First-principles data

r2SCAN gives Y₃ScGe₂C (No. 71) a Bader partial charge averaged over Y sites of 1.70 e, a Bader partial charge averaged over Sc sites of 1.58 e, a Bader partial charge averaged over Ge sites of -2.22 e and a Bader partial charge averaged over C sites of -2.25 e. r²SCAN+U predicts that Cu2FeO4 (I41/amd) has a Bader partial charge averaged over Cu sites of 1.26 e, a Bader partial charge averaged over Fe sites of 1.83 e and a Bader partial charge averaged over O sites of -1.09 e. r²SCAN+rVV10 gives K₂MnP₂S₇ (No. 2) a Bader partial charge averaged over K sites of 0.85 e, a Bader partial charge averaged over Mn sites of 1.34 e, a Bader partial charge averaged over P sites of 1.55 e and a Bader partial charge averaged over S sites of -0.88 e. r²SCAN+rVV10 predicts that SrCaSe2 (P4/nmm) has a Bader partial charge averaged over Sr sites of 1.49 e, a Bader partial charge averaged over Ca sites of 1.52 e and a Bader partial charge averaged over Se sites of -1.50 e. r2SCAN predicts that Mg3Ni2Sn (Fd-3m) has a Bader partial charge averaged over Mg sites of 1.43 e, a Bader partial charge averaged over Ni sites of -1.90 e and a Bader partial charge averaged over Sn sites of -0.50 e. r²SCAN+rVV10 gives Ca₂LaSe₃ (No. 71) a Bader partial charge averaged over Ca sites of 1.45 e, a Bader partial charge averaged over La sites of 1.64 e and a Bader partial charge averaged over Se sites of -1.52 e. r²SCAN+rVV10 gives Mg4TeSe2S (P-4m2) a Bader partial charge averaged over Mg sites of 1.65 e, a Bader partial charge averaged over Te sites of -1.60 e, a Bader partial charge averaged over Se sites of -1.65 e and a Bader partial charge averaged over S sites of -1.69 e. r2SCAN predicts that SrCu3Ag2 (P6/mmm) has a Bader partial charge averaged over Sr sites of 1.39 e, a Bader partial charge averaged over Cu sites of -0.18 e and a Bader partial charge averaged over Ag sites of -0.43 e.